DFT results

- Pb₂Sn₂Se₃S in I4/mmm, #139: PBE unit cell volume 452.6 Å³, number of atoms in the cell 16, volume per atom 28.29 Å³
- Ba₅Pa₃O₁₂ in P-62m, #189: r2SCAN unit cell volume 367.4 Å³, number of formula units Z 1
- CuBe₂AlTe₄ in I-4, #82: r²SCAN+rVV10 unit cell volume 393.8 Å³, number of atoms in the cell 16
- Cd₇S₃Te₄ in R3m, #160: PBEsol+D3 unit cell volume (hexagonal axes) 1201 Å³, number of atoms in the cell 42
- titanium carbosilicide in P6₃/mmc, #194: r2SCAN unit cell volume 144.1 Å³, number of atoms in the cell 12, volume per atom 12.01 Å³
- LiLaIn₃Ga₃ in P-4m2, #115: r2SCAN unit cell volume (8 atoms) 177.1 Å³
- In₄WO₅ in P2₁/c, #14: r2SCAN unit cell volume 1332 Å³, number of formula units Z 8
- MgFe₅V₆O₂₄ in P1, #1: r²SCAN+U unit cell volume 467.6 Å³, number of formula units Z 1
- ZrIrPtZn in I-4m2: vdW-DF-cx unit cell volume 125.2 Å³, number of formula units Z 2
- K₂Co₃ScF₁₂ in C2/m, #12: r²SCAN+U unit cell volume (Z = 2) 576.7 Å³
- YNbN₂ in P6₃/mmc, #194: r2SCAN unit cell volume (Z = 2) 97.38 Å³, volume per atom 12.17 Å³
- Re₃Mn₃Pt₂ in P-6m2, #187: LDA unit cell volume 104.0 Å³, number of atoms in the cell 8
- Tl3AlF6 in I4/m: PBE unit cell volume (20 atoms) 366.0 Å³
- PtMn in Pm-3m, #221: r2SCAN (remark: not the ground state) unit cell volume 30.12 Å³, number of atoms in the cell 2
- BaSrNi₂Rh₄In₈ in P2/m, #10: PBEsol unit cell volume 338.5 Å³, number of formula units Z 1
- Li4ICl3 in Pmn21: r2SCAN unit cell volume 371.0 Å³, number of formula units Z 2